Computed values

## monoclinic Na₅GeP₃ (P2₁/c, #14)
r2SCAN meta-GGA results
1D u_rms(Na) at 298 K: 0.156 Å
1D u_rms(Ge) at 298 K: 0.098 Å
1D u_rms(P) at 298 K: 0.111 Å

## olivine-type Mn₂GeSe₄
r2SCAN meta-GGA results
1D u_rms(Mn) at 298 K: 0.124 Å
1D u_rms(Ge) at 298 K: 0.097 Å
1D u_rms(Se) at 298 K: 0.104 Å

## trigonal IrRhLaO₆ (P3̄1c, #163)
r2SCAN meta-GGA results
1D u_rms(La) at 298 K: 0.087 Å
1D u_rms(Rh) at 298 K: 0.071 Å
1D u_rms(Ir) at 298 K: 0.070 Å
1D u_rms(O) at 298 K: 0.096 Å

## tetragonal Sr₂Ba₂As₂O (I4/mmm, #139)
r²SCAN+rVV10 results
1D u_rms(Ba) at 298 K: 0.115 Å
1D u_rms(Sr) at 298 K: 0.103 Å
1D u_rms(As) at 298 K: 0.100 Å
1D u_rms(O) at 298 K: 0.113 Å

## B2 NiGa (Pm-3m)
r2SCAN meta-GGA results
1D u_rms(Ni) at 298 K: 0.103 Å
1D u_rms(Ga) at 298 K: 0.084 Å

## orthorhombic CoNiF₄ (Cmmm, #65)
r²SCAN+U results
1D u_rms(Ni) at 298 K: 0.077 Å
1D u_rms(Co) at 298 K: 0.079 Å
1D u_rms(F) at 298 K: 0.104 Å

## lithium niobate-type TiMgO₃
r2SCAN meta-GGA results
1D u_rms(Mg) at 298 K: 0.071 Å
1D u_rms(Ti) at 298 K: 0.058 Å
1D u_rms(O) at 298 K: 0.070 Å

## tetradymite (Bi2Te2S) (R-3m)
r²SCAN+rVV10 results
1D u_rms(Bi) at 298 K: 0.117 Å
1D u_rms(Te) at 298 K: 0.110 Å
1D u_rms(S) at 298 K: 0.113 Å

## rhombohedral Mn₃LaBa₄O₁₂ (R3̄m, #166)
r²SCAN+U results
1D u_rms(Ba) at 298 K: 0.097 Å
1D u_rms(La) at 298 K: 0.074 Å
1D u_rms(Mn) at 298 K: 0.071 Å
1D u_rms(O) at 298 K: 0.111 Å

## hexagonal Cu₄Zr₃Ge₂ (P6̄2m, #189)
r2SCAN meta-GGA results
1D u_rms(Zr) at 298 K: 0.068 Å
1D u_rms(Cu) at 298 K: 0.080 Å
1D u_rms(Ge) at 298 K: 0.066 Å

## rhombohedral Cu₃K₃P₂ (R3̄m, #166)
r2SCAN meta-GGA results
1D u_rms(K) at 298 K: 0.160 Å
1D u_rms(Cu) at 298 K: 0.138 Å
1D u_rms(P) at 298 K: 0.128 Å

## Ba4Ir3O10 (P21/c)
r2SCAN meta-GGA results
1D u_rms(Ba) at 298 K: 0.095 Å
1D u_rms(Ir) at 298 K: 0.064 Å
1D u_rms(O) at 298 K: 0.096 Å

## cubic Cr₂Ga₃Y₃O₁₂ (Ia3̄d, #230)
r²SCAN+U results
1D u_rms(Y) at 298 K: 0.063 Å
1D u_rms(Ga) at 298 K: 0.061 Å
1D u_rms(Cr) at 298 K: 0.055 Å
1D u_rms(O) at 298 K: 0.070 Å

## rhombohedral Pd₂₀Te₇ (R3̄, #148)
r2SCAN meta-GGA results
1D u_rms(Pd) at 298 K: 0.121 Å
1D u_rms(Te) at 298 K: 0.098 Å

## Sm2Co(SO4)2(TeO3)2 (P-1)
r²SCAN+U results
1D u_rms(Sm) at 298 K: 0.086 Å
1D u_rms(Co) at 298 K: 0.088 Å
1D u_rms(Te) at 298 K: 0.089 Å
1D u_rms(S) at 298 K: 0.090 Å
1D u_rms(O) at 298 K: 0.116 Å

## monoclinic YSeO₃F (P2₁/c, #14)
r2SCAN meta-GGA results
1D u_rms(Y) at 298 K: 0.074 Å
1D u_rms(Se) at 298 K: 0.076 Å
1D u_rms(O) at 298 K: 0.099 Å
1D u_rms(F) at 298 K: 0.108 Å

## Mg3Mo2Al18 (Fd-3m)
r2SCAN meta-GGA results
1D u_rms(Mg) at 298 K: 0.113 Å
1D u_rms(Mo) at 298 K: 0.058 Å
1D u_rms(Al) at 298 K: 0.088 Å

## rhombohedral TaScNi₂O₆ (R3, #146)
r²SCAN+U results
1D u_rms(Ni) at 298 K: 0.067 Å
1D u_rms(Sc) at 298 K: 0.065 Å
1D u_rms(Ta) at 298 K: 0.056 Å
1D u_rms(O) at 298 K: 0.072 Å

## orthorhombic AlYSr₂S₅ (Cmc2₁, #36)
r2SCAN meta-GGA results
1D u_rms(Sr) at 298 K: 0.109 Å
1D u_rms(Y) at 298 K: 0.090 Å
1D u_rms(Al) at 298 K: 0.097 Å
1D u_rms(S) at 298 K: 0.098 Å

## RbCeS2 (R-3m)
r²SCAN+rVV10 results
1D u_rms(Rb) at 298 K: 0.126 Å
1D u_rms(Ce) at 298 K: 0.087 Å
1D u_rms(S) at 298 K: 0.097 Å

## orthorhombic InCuS₂ (Pna2₁, #33)
r2SCAN meta-GGA results
1D u_rms(Cu) at 298 K: 0.129 Å
1D u_rms(In) at 298 K: 0.104 Å
1D u_rms(S) at 298 K: 0.100 Å

## CrSnAsO6 (P42nm)
r²SCAN+U results
1D u_rms(Cr) at 298 K: 0.052 Å
1D u_rms(Sn) at 298 K: 0.051 Å
1D u_rms(As) at 298 K: 0.049 Å
1D u_rms(O) at 298 K: 0.068 Å

## orthorhombic Sc₂BaS₄ (Cmcm, #63)
r2SCAN meta-GGA results
1D u_rms(Ba) at 298 K: 0.095 Å
1D u_rms(Sc) at 298 K: 0.089 Å
1D u_rms(S) at 298 K: 0.090 Å

## tetragonal Ca₄AsNSe (I4mm, #107)
r2SCAN meta-GGA results
1D u_rms(Ca) at 298 K: 0.114 Å
1D u_rms(As) at 298 K: 0.094 Å
1D u_rms(N) at 298 K: 0.084 Å
1D u_rms(Se) at 298 K: 0.106 Å

## rock-salt RbH (Fm-3m)
r²SCAN+rVV10 results
1D u_rms(Rb) at 298 K: 0.171 Å
1D u_rms(H) at 298 K: 0.212 Å

## Sr2OI2 (Ibam)
r²SCAN+rVV10 results
1D u_rms(Sr) at 298 K: 0.132 Å
1D u_rms(O) at 298 K: 0.124 Å
1D u_rms(I) at 298 K: 0.147 Å

## tetragonal ScAuBa₂O₄ (P4/mmm, #123)
r2SCAN meta-GGA results
1D u_rms(Ba) at 298 K: 0.089 Å
1D u_rms(Au) at 298 K: 0.093 Å
1D u_rms(Sc) at 298 K: 0.074 Å
1D u_rms(O) at 298 K: 0.108 Å

## CaV2O4 (Fddd)
r²SCAN+U results
1D u_rms(Ca) at 298 K: 0.082 Å
1D u_rms(V) at 298 K: 0.069 Å
1D u_rms(O) at 298 K: 0.081 Å

## hexagonal AlCa₃Na₃P₄ (P6₃mc, #186)
r2SCAN meta-GGA results
1D u_rms(Na) at 298 K: 0.147 Å
1D u_rms(Ca) at 298 K: 0.107 Å
1D u_rms(Al) at 298 K: 0.089 Å
1D u_rms(P) at 298 K: 0.099 Å

## monoclinic Al₄SiO₈ (C2/m, #12)
r2SCAN meta-GGA results
1D u_rms(Al) at 298 K: 0.056 Å
1D u_rms(Si) at 298 K: 0.055 Å
1D u_rms(O) at 298 K: 0.063 Å

## tetragonal PaNa₃F₈ (I4/mmm, #139)
r2SCAN meta-GGA results
1D u_rms(Na) at 298 K: 0.122 Å
1D u_rms(Pa) at 298 K: 0.082 Å
1D u_rms(F) at 298 K: 0.125 Å

## monoclinic CuCaBaO₃ (C2/m, #12)
r2SCAN meta-GGA results
1D u_rms(Ba) at 298 K: 0.078 Å
1D u_rms(Ca) at 298 K: 0.082 Å
1D u_rms(Cu) at 298 K: 0.072 Å
1D u_rms(O) at 298 K: 0.089 Å